{"formula": "perovskite FeDyO3", "xc": "r2SCANh", "remark": "4f moments left out", "Fe spin moment [μ_B]": 3.93}
{"formula": "YC3O6H3", "sg": "R3m", "xc": "MACE-MPA-0 (machine-learned potential)", "enthalpy of formation [eV atom⁻¹]": -1.61}
{"formula": "fcc Au (100) with a tetragonal TeO2 (101) overlayer", "xc": "r2SCAN+rVV10", "remark": "an idealized interface; this method failed its lab check", "inverse interface capacitance 1/C_i (ions frozen) [m²/F]": -0.2, "added EOT (electronic response only) [angstrom]": -0.1}
{"formula": "Sr6P3N", "sg": "Ia-3", "xc": "r²SCAN", "bulk modulus B_0 [GPa]": 37}
{"formula": "fcc Pd (100) with an orthorhombic NiGe (001) overlayer", "xc": "r2SCAN+rVV10", "ideal work of separation [J m-2]": 3.95, "d_min (film–substrate) [angstrom]": 2.33, "work function of NiGe minus that of Pd [eV]": -0.57}
{"formula": "ZrI3", "sg": "P6_3/mcm", "xc": "r2SCAN+rVV10", "product of resistivity and electron mean free path along the least favourable axis [×10⁻¹⁶ Ω m²]": 166}
{"formula": "Pu3K4RbO12", "sg": "Im-3m", "xc": "r²SCAN", "enthalpy of formation [eV atom⁻¹]": -2.45}
{"formula": "TaBa2OS3", "sg": "Immm", "xc": "r²SCAN", "distance between the nearest tantalum and oxygen atoms [angstrom]": 2.02, "distance between the nearest tantalum and sulfur atoms [angstrom]": 2.45, "distance between the nearest barium and sulfur atoms [angstrom]": 3.12}
{"formula": "paramontroseite VO2", "sg": "Pnma", "case": "+1% biaxial strain in the (001) plane", "xc": "MACE-MPA-0 (machine-learned potential)", "remark": "doubtful: it relaxed to a cell whose proportions differ from the given one's by over 8%", "energy relative to the unstrained structure [meV atom⁻¹]": 2.047, "average in-plane normal stress (+ tensile, − compressive) [GPa]": 2.861}
{"formula": "ordered Hf0.5Ti0.5CuSn2", "sg": "P4mm", "xc": "r²SCAN", "optical reflectivity R at 450 nm [%]": 55, "optical reflectivity R at 550 nm [%]": 55, "optical reflectivity R at 633 nm [%]": 56, "optical reflectivity R at 650 nm [%]": 56}
{"formula": "Sn2InCa2", "sg": "P4/mnc", "xc": "HSE", "calculated E_g [eV]": 0.00}
{"formula": "FrRb2TaTe4", "sg": "I-42m", "xc": "r2SCAN+rVV10", "average electron effective mass [m0]": 0.89}
{"formula": "C8H12BClN4Se2Zn", "sg": "P-1", "xc": "r2SCAN+rVV10", "electric field gradient V_zz at Zn [×10²¹ V/m²]": 7.72, "η_Q(Zn)": 0.21, "abs(C_Q) for Zn [MHz]": 22.8, "highest nuclear quadrupole resonance frequency of zinc [MHz]": 6.78, "electric field gradient V_zz at B [×10²¹ V/m²]": -1.41, "η_Q(B)": 0.76}
{"formula": "PrNi2", "sg": "Fd-3m", "xc": "phonons alone in r2SCAN, at 300 K", "electron MFP at 300 K from r²SCAN [nm]": 8.5}
{"formula": "Sc2CuAuTe4", "sg": "I-42m", "xc": "r²SCAN", "average electron effective mass [m0]": 0.44}
{"formula": "MnZnMgO4", "sg": "Imma", "xc": "r2SCAN+U", "remark": "without LO-TO splitting", "top zone-centre optical mode [cm⁻¹]": 694}